Simulation summary

When migration of the Li interstitial in zinc-blende cadmium telluride (q = +1) is calculated with DFT-r2SCAN (remark: this method missed its lab check), the migration barrier (in all three dimensions) is 0.30 eV.

When spinel cadmium chromite is calculated with HSE06+D3 (remark: of the electrons alone, at long wavelengths), the refractive index is 2.11 and the birefringence is 0.000.

When Rb8PaO6 (space group R-3) is calculated with r2SCAN+rVV10, the states at Fermi level with spin-orbit coupling is 0.12 per eV per atom.

When the 193Ir Mössbauer parameters of Ti$_2$CoNiIr$_2$Ga$_2$ (space group P$\bar{4}$m2, #115) is calculated with DFT-r2SCAN, the mean isomer shift against Ir metal is 0.93 mm/s.